Computed values

r2SCAN+D3(BJ) predicts that a 2D sheet of rhombohedral Bi$_2$Se$_2$Te [R3m] (3 layers thick) has a cleavage energy of 0.36 J/m².

r²SCAN gives a Ta contact to CdSe(0001) an interface energy of 0.12 J/m².

r²SCAN gives Hf on Ge's site next to P on Ge's site in α-quartz GeO2 [P3121] a binding energy (positive if they attract) (Hf_Ge(0) + P_Ge(+1) → Hf_Ge–P_Ge(+1)) of 0.35 eV.

r2SCAN+rVV10 predicts that a CuBr(110)/Si(110) stack has a work of separation of 1.35 J/m², a shortest distance across of 2.20 Å and an interface dipole of -0.49 eV.

r2SCAN+rVV10 predicts that monoclinic In$_3$Te$_2$Se$_2$ [C2/m] has a nearest neighbours (In–Se) of 2.75 Å and a nearest neighbours (In–Te) of 2.90 Å.

PBEsol+DMFT at 600 K with a fixed double counting gives tetragonal NbCr$_4$Al$_7$ [P4/mmm] (double counting: fixed, bands: pbesol, kelvin: 600) a magnetic ions' share of the states at the poorer edge of the gap by DMFT, taken as 0 if there is no gap or a wide band sets it of 0.00 %.

r²SCAN predicts that the (100) orthorhombic Mg$_3$Ir$_2$Cu surface [Cmmm] (thickness t = 6.4 Å) has a work function of 4.15 eV.

r²SCAN gives Ni5Pt [P4/mmm] a magnetisation of 0.69 T and a spin polarisation at Fermi level of -75 %.